Simulation summary

hexagonal iron germanide (P6/mmm, #191) | r2SCAN+D3 | unit cell volume: 86.52 Å³ | number of formula units Z: 3 | volume per atom: 14.42 Å³
CdMgSeTe (R3m, #160) | DFT-r2SCAN | unit cell volume (hexagonal axes): 368.3 Å³ | number of atoms in the cell: 12
AlGa₂AsS₃ (Cm, #8) | DFT (LDA) | unit cell volume: 299.9 Å³ | number of formula units Z: 2
UIrPb2 (Immm) | DFT-PBEsol | unit cell volume: 778.7 Å³ | number of atoms in the cell: 32
wolframite indium tantalate (P2/c, #13) | r2SCANh | unit cell volume (12 atoms): 144.0 Å³
Sn₂Cu₄Te₅S (P1, #1) | SevenNet-0 (machine-learned potential) | unit cell volume: 334.5 Å³ | number of formula units Z: 1 | volume per atom: 27.87 Å³
InHf₄MgN₂ (P-6m2, #187) | DFT-r2SCAN | unit cell volume: 135.8 Å³ | number of formula units Z: 1 | volume per atom: 16.98 Å³
lanthanum fluoride selenide (R-3m, #166) | DFT-PBEsol | unit cell volume (hexagonal axes, Z = 6): 438.9 Å³
AlTlI₄ (I-4, #82) | r2SCAN+rVV10 | unit cell volume (Z = 2): 492.2 Å³
GaBAs₂ (I-42d, #122) | DFT-r2SCAN | unit cell volume (16 atoms): 283.5 Å³
MoPO₄ (P-1, #2) | r2SCANh | unit cell volume (Z = 2): 132.6 Å³
RhLiRb₂F₆ (P-3m1, #164) | DFT-PBEsol | unit cell volume (Z = 1): 154.5 Å³
AlGa₂N₃ (P3m1, #156) | PET-OMAD-S (machine-learned potential) | unit cell volume: 132.9 Å³ | number of atoms in the cell: 12 | volume per atom: 11.08 Å³
Al₅Ag₃Ba (Cmcm, #63) | DFT-r2SCAN | unit cell volume (Z = 4): 752.0 Å³
hafnium titanate (C2/m, #12) | RPBE | unit cell volume (24 atoms): 318.0 Å³
TcLi₂O₃ (C2/c, #15) | DFT-r2SCAN | unit cell volume (48 atoms): 425.8 Å³